Calculated properties

HSE run on Ca2C4N4Se3S (P1) finished: avg. NN distance (Se) = 1.776 Å